{"compound": "Sc2Mg2Ag2AuZn", "space_group": "P-4m2", "system": "(100) surface, ending in ScMgAgAu over ScMgAgZn and, on the other side, ending in ScMgAgZn over ScMgAgAu", "method": "r²SCAN", "surface energy γ̄ (mean of top and bottom surfaces) [J m-2]": 1.18, "half the trace of the mean surface stress tensor (tensile positive) [N/m]": 0.9}
{"compound": "Mg₂CdS₃", "space_group": "#43", "system": "(132) face, terminated by Mg₂CdS₃ over Mg₂CdS₃", "method": "r²SCAN", "surface energy γ̄ (mean of top and bottom surfaces) [J m-2]": 0.61, "ESS − EV (filled surface states) [eV]": 0.13, "half the trace of the mean surface stress tensor (tensile positive) [N/m]": 0.0}
{"compound": "SrLaPd4", "space_group": "F-43m", "system": "(111) surface, ending in Sr over 3 Pd and, on the other side, ending in Pd over La", "method": "r²SCAN", "surface energy γ̄ (mean of top and bottom surfaces) [J m-2]": 1.11, "half the trace of the mean surface stress tensor (tensile positive) [N/m]": 2.8}
{"compound": "Cu₂CdSnTe₂S₂", "space_group": "#42", "system": "(010) face, terminated by Cu₂Te₂ over CdSnS₂ and, on the other side, terminated by CdSnS₂ over Cu₂Te₂", "method": "r2SCAN+rVV10", "surface energy γ̄ (mean of top and bottom surfaces) [J m-2]": 0.45, "half the trace of the mean surface stress tensor (tensile positive) [N/m]": 1.1}
{"compound": "Y₆Se₅", "space_group": "#12", "system": "(001) face, terminated by 2 Se over 3 Y and, on the other side, terminated by 3 Y over 3 Se", "method": "r2SCAN+rVV10", "surface energy γ̄ (mean of top and bottom surfaces) [J m-2]": 1.19, "half the trace of the mean surface stress tensor (tensile positive) [N/m]": 0.9}
{"compound": "FeCo₃Ga₄", "space_group": "#123", "system": "(001) face, terminated by Fe over Ga and, on the other side, terminated by Ga over Co, Ga, Co, Ga and Co", "method": "r²SCAN", "surface energy γ̄ (mean of top and bottom surfaces) [J m-2]": 2.18, "half the trace of the mean surface stress tensor (tensile positive) [N/m]": 0.6}
{"compound": "YPS4", "space_group": "I41/acd", "system": "(112) surface, ending in S over half a plane of S and S", "method": "r²SCAN", "surface energy γ̄ (mean of top and bottom surfaces) [J m-2]": 0.26, "half the trace of the mean surface stress tensor (tensile positive) [N/m]": 0.1}
{"compound": "ScCu₂Si₂", "space_group": "#139", "system": "(101) face, terminated by Sc over Cu and, on the other side, terminated by Cu over Si", "method": "r²SCAN", "surface energy γ̄ (mean of top and bottom surfaces) [J m-2]": 1.76, "half the trace of the mean surface stress tensor (tensile positive) [N/m]": 0.4}
{"compound": "ZrCoGa", "space_group": "#189", "system": "(112̄1) face, terminated by CoGa over ZrGa₂ and, on the other side, terminated by 2 Co over 2 Zr", "method": "r²SCAN", "surface energy γ̄ (mean of top and bottom surfaces) [J m-2]": 1.90, "half the trace of the mean surface stress tensor (tensile positive) [N/m]": 1.6}
{"compound": "Ta₃B₂", "space_group": "#127", "system": "(110) face, terminated by Ta over 2 Ta and, on the other side, terminated by B over Ta₂B₂", "method": "r²SCAN", "surface energy γ̄ (mean of top and bottom surfaces) [J m-2]": 3.57, "half the trace of the mean surface stress tensor (tensile positive) [N/m]": 3.5}
{"compound": "CrFe₆Ge", "space_group": "#123", "system": "(001) face, terminated by 2 Fe over CrFe and, on the other side, terminated by FeGe over 2 Fe", "method": "r²SCAN", "surface energy γ̄ (mean of top and bottom surfaces) [J m-2]": 2.03, "half the trace of the mean surface stress tensor (tensile positive) [N/m]": 2.2}
{"compound": "BaZn(BO₃)F", "space_group": "#174", "system": "(112̄0) face, terminated by O over O and BaZnBF and, on the other side, terminated by O over BaZnBF", "method": "r²SCAN", "surface energy γ̄ (mean of top and bottom surfaces) [J m-2]": 1.09, "ESS − EV (filled surface states) [eV]": 0.81, "onset of empty surface states below the bulk CB edge [eV]": 0.18, "half the trace of the mean surface stress tensor (tensile positive) [N/m]": 0.3}
{"compound": "BaPtTaO6", "space_group": "P312", "system": "(10-11) surface, ending in 2 O over Pt and, on the other side, ending in 2 O over Ta", "method": "r²SCAN", "surface energy γ̄ (mean of top and bottom surfaces) [J m-2]": 0.76, "half the trace of the mean surface stress tensor (tensile positive) [N/m]": 0.1}
{"compound": "Cu₂SnS₃", "space_group": "#9", "system": "(110) face, terminated by Cu over S, Cu and S and, on the other side, terminated by S over Cu", "method": "r²SCAN", "surface energy γ̄ (mean of top and bottom surfaces) [J m-2]": 0.44, "half the trace of the mean surface stress tensor (tensile positive) [N/m]": -0.1}
{"compound": "BaRe₂O₈·H₂O", "space_group": "#2", "system": "(001) face, terminated by O over O, O and Re and, on the other side, terminated by 2 H over 2 O", "method": "r²SCAN", "surface energy γ̄ (mean of top and bottom surfaces) [J m-2]": 0.22, "half the trace of the mean surface stress tensor (tensile positive) [N/m]": 0.0}
{"compound": "Sr₂Au₃Ga₄Si", "space_group": "#115", "system": "(001) face, terminated by Sr over Ga and, on the other side, terminated by Au over 2 Ga", "method": "r²SCAN", "surface energy γ̄ (mean of top and bottom surfaces) [J m-2]": 1.10, "half the trace of the mean surface stress tensor (tensile positive) [N/m]": 0.3}
{"compound": "GdIr2", "space_group": "Fd-3m", "system": "(110) surface, ending in GdIr over Ir and, on the other side, ending in Ir over GdIr", "method": "r²SCAN", "surface energy γ̄ (mean of top and bottom surfaces) [J m-2]": 2.25, "half the trace of the mean surface stress tensor (tensile positive) [N/m]": 2.2}
{"compound": "LaRh₂Ga₂", "space_group": "#129", "system": "(001) face, terminated by half a plane of La over Ga and, on the other side, terminated by half a plane of La over Rh", "method": "r²SCAN", "surface energy γ̄ (mean of top and bottom surfaces) [J m-2]": 1.49, "half the trace of the mean surface stress tensor (tensile positive) [N/m]": 1.1}